Calculations on MgIrLiZn (F222) with r2SCAN+rVV10 (remark: doubtful: it includes the strain energy of another functional's geometry) yield a ΔE<sub>mix</sub> vs. I4/mmm MgIrZn<sub>2</sub> and I4/mmm MgIrLi<sub>2</sub> of -46.45 meV atom⁻¹.